Computed values

chalcopyrite cadmium germanium phosphide by mBJ -> theoretical TB-mBJ bandgap 1.80 eV; vs lab value: band gap = 1.8 eV (chalcopyrite, 298 K)
Ca2MgTl3 (P4/mmm), wavelength: 300, thickness: 10 by PBEsol, for the best-conducting or the mean polarisation -> E_pl of the lowest plasmon mode (best-conducting or average polarization) 10.25 eV
LaYCu2O4 (P2/m) by DFT-LDA -> atomic volume 16 Å³/atom
PdSeS (Pca21) by r2SCAN meta-GGA -> magnetic moment 0.0 μB per atom
rock-salt calcium sulfide (Fm-3m), under 4 GPa pressure by PW91 -> electron effective mass m* 0.39 m_0
calcium–oxygen complex in AlN by HSE06 with charge correction, and PBE+U band edges corrected to HSE06 -> energy level above the valence-band maximum (VBM) 0.7626 eV
half-Heusler HfCoSb by PET-OMAD, quasi-harmonic to first order (on a structure that the potential relaxed and DFT didn't) -> MLIP-predicted CLTE at T = 300 K, averaged over the three axes 8.3 ×10⁻⁶ K⁻¹, linear thermal expansivity α averaged over 300–1000 K with a machine-learned force field 8.7 ×10⁻⁶ K⁻¹, MLIP-predicted mode-averaged Gruneisen parameter at T = 300 K 1.62, linear thermal expansion coefficient along the a axis at 300 K from a machine-learning potential 8.3 ×10⁻⁶ K⁻¹, b-axis CTE at 300 K (ML potential) 8.3 ×10⁻⁶ K⁻¹, coefficient of linear thermal expansion parallel to c at 300 K (machine learning force field) 8.3 ×10⁻⁶ K⁻¹
Ba2MnIF5 (Immm) by HSE06 hybrid DFT -> largest atomic magnetic moment 4.29 μB, magnetization 0.00 T, energy change from FM to the most stable non-FM ordering -8 meV per magnetic atom
hcp Ag (P63/mmc), +1% biaxial strain in the (0001) plane, other dimensions held by PET-MAD-S 1.6 (machine-learned potential) -> lowest zone-center optical phonon frequency (negative if imaginary) 65.48 cm-1
LuYAu2 (Fm-3m), wavelength: 633, thickness: 10 by GGA-PBEsol -> CIELAB b* 10, metric chroma (C*) 13, fraction of incident solar radiation absorbed by a flat surface 37 %, visible light transmission (VLT) at 10 nm film thickness 52 %, width of the hyperbolic energy window 0.00 eV, difference in reflectivity between polarization directions at a wavelength of 633 nm 0 points
perovskite potassium vanadium trifluoride by r²SCAN linear response -> magnon bandwidth from linear-response theory 34 meV, Curie-Weiss temperature from linear response -191 K, magnon velocity from linear response 12.3 km/s; vs lab value: Curie-Weiss temperature = -220 K (cubic perovskite, magnetic susceptibility)
TiSiN (I41md) by PET-OMat-S (machine-learned potential) (remark: without LO-TO splitting) -> maximum zone-center phonon frequency (no LO-TO splitting) 635 cm-1
rock-salt MnO (Fm-3m), start: HSE06 by spin-polarised G0W0 from HSE06 -> energy of the lowest unoccupied d state relative to the CBM (G0W0 on HSE06) 2.06 eV
LaZrBi (I4/mmm), (001) surface by r²SCAN+rVV10 -> vacuum work function 2.5 eV
Ra2LaBiO6 (P4/mnc) by HSE06 hybrid DFT -> theoretical lowest direct bandgap 3.81 eV
CsLaRh4As4 (P4/mmm) by GGA-PBEsol -> magnetic moment 0.0 μB per atom